First-principles data

| compound | symmetry | theory | result |
|---|---|---|---|
| BaMnAl4 | #51 | r²SCAN | E_above_hull 80 meV per atom; cohesion energy 3.49 eV per atom; total DOS at the Fermi energy 0.29 per eV per atom; bare electronic specific heat coefficient γ 4.08 mJ/(mol K²); crystal density 3.82 g/cm3 |
| BeHfTe | #63 | r2SCAN+rVV10 | E_above_hull 0.0 meV per atom; cohesion energy 5.02 eV per atom; total DOS at the Fermi energy 0.21 per eV per atom; bare electronic specific heat coefficient γ 1.50 mJ/(mol K²); crystal density 8.72 g/cm3; heat of formation with spin-orbit effects included -0.658 eV per atom |
| Y2RhPtGa4 | #38 | r²SCAN | E_above_hull 23 meV per atom; cohesion energy 4.77 eV per atom; total DOS at the Fermi energy 0.49 per eV per atom; bare electronic specific heat coefficient γ 9.36 mJ/(mol K²); crystal density 8.59 g/cm3; heat of formation with spin-orbit effects included -0.927 eV per atom |
| YRu2SiP | I4mm | r²SCAN | E_above_hull 0.0 meV per atom; cohesion energy 6.06 eV per atom; total DOS at the Fermi energy 0.31 per eV per atom; bare electronic specific heat coefficient γ 3.65 mJ/(mol K²); crystal density 7.27 g/cm3 |